Simulation summary

PET-OMAD-S (machine-learned potential) gives BiCaPb$_2$Br$_2$Cl (P4/mmm) a unit cell volume (Z = 1) of 236.7 Å³.
MACE-MPA-0 (machine-learned potential) gives Sr5O4Se (C2/m) a volume of the unit cell of 418.9 Å³, a number of formula units Z of 2 and a volume per atom of 20.94 Å³.
r²SCAN predicts that InCu$_4$Ti (F$\bar{4}$3m) has a unit-cell volume of 331.9 Å³ and a number of atoms in the cell of 24.
r2SCAN+SOC gives Pd$_3$CaB (P4mm) a volume of the unit cell (5 atoms) of 77.81 Å³.
GGA-PBEsol gives Re$_5$Sc (C2/m) a unit cell volume of 180.8 Å³ and a number of atoms in the cell of 12.
GGA-PBEsol predicts that KAgBiCl6 (C2) has a unit-cell volume (18 atoms) of 555.7 Å³ and a volume per atom of 30.87 Å³.
HSE gives PbCd$_3$Te$_4$ (Pmm2) a unit cell volume of 306.5 Å³ and a number of formula units Z of 1.
r²SCAN gives Al$_6$NP$_2$As$_3$ (P3m1) a volume of the conventional unit cell (Z = 1) of 237.9 Å³.
rev-vdW-DF2 gives Mo$_2$TiWS$_8$ (P$\bar{6}$m2) a conventional cell volume (12 atoms) of 219.6 Å³ and a volume per atom of 18.30 Å³.
PET-OMat-S (machine-learned potential) predicts that WMoSi4 (P4/nmm) has a cell volume of 163.5 Å³ and a number of atoms in the cell of 12.
r²SCAN predicts that CdAgPdHf (F$\bar{4}$3m) has a unit cell volume of 287.1 Å³, a number of formula units Z of 4 and a volume per atom of 17.95 Å³.
r²SCAN gives Al$_6$PAs$_5$ (Pm) a unit cell volume (Z = 1) of 269.3 Å³.